[strained cells' levels (r²SCAN, without spin-orbit coupling)] Hf4Zr6Rh9AuSn2Bi8 [P-4], temperature: 900, bands: hse06, carriers: electrons, doping: 19: electron deformation potential = 1.1 eV